Simulation summary

At the r²SCAN level, La2ZnO4 (Pnma) shows a volume of the unit cell of 482.4 Å³, a number of atoms in the cell of 28 and a volume per atom of 17.23 Å³.
According to r2SCAN+rVV10, CSc5Si3 (No. 193) has a volume of the unit cell (Z = 2) of 316.3 Å³.
At the SevenNet-l3i5 (machine-learned potential) level, As2In7N3Sb2 (No. 1) shows a volume of the unit cell of 340.1 Å³ and a number of formula units Z of 1.
At the r²SCAN level, Cl6CrTl2V (No. 12) shows a volume of the unit cell (20 atoms) of 511.4 Å³ and a volume per atom of 25.57 Å³.
At the PBE level, Ba2CuN2 (No. 139) shows a volume of the unit cell of 217.8 Å³ and a number of atoms in the cell of 10.
At the MACE-MPA-0 (machine-learned potential) level, Mo2Co3Al (Cmmm) shows a volume of the unit cell of 151.5 Å³ and a number of atoms in the cell of 12.
At the PBEsol level, BePbTe4Zn2 (No. 111) shows a volume of the unit cell of 242.6 Å³ and a number of atoms in the cell of 8.
According to GFN1-xTB (tight binding), zincblende Si0.5Ge0.5 has a volume of the unit cell (8 atoms) of 185.1 Å³.
According to LDA, GeSSe (P3m1) has a volume of the unit cell (Z = 1) of 60.36 Å³ and a volume per atom of 20.12 Å³.
According to PET-OMat-S (machine-learned potential), Fe2Y3Zn (No. 123) has a volume of the unit cell (6 atoms) of 122.7 Å³ and a volume per atom of 20.45 Å³.
According to r2SCAN+D3(BJ), PtSe6TiV (No. 8) has a volume of the unit cell of 385.1 Å³ and a number of atoms in the cell of 18.
At the HISS level, Ni3Si2Zr (No. 191) (remark: doubtful) shows a volume of the unit cell of 76.52 Å³ and a number of formula units Z of 1.
According to r²SCAN, CoF6LiMgNa (No. 146) has a volume of the unit cell (hexagonal axes, 30 atoms) of 329.4 Å³.
According to PBE, ordered Mg0.5Hg0.25Zn0.25O (No. 107) has a volume of the unit cell of 377.8 Å³ and a number of atoms in the cell of 32.
At the r2SCAN+rVV10 level, Cs2S6Sc5 (No. 166) shows a volume of the unit cell (hexagonal axes) of 909.1 Å³, a number of formula units Z of 3 and a volume per atom of 23.31 Å³.
At the MS2 level, LiHfPdAl (F-43m) shows a volume of the unit cell of 247.3 Å³ and a number of atoms in the cell of 16.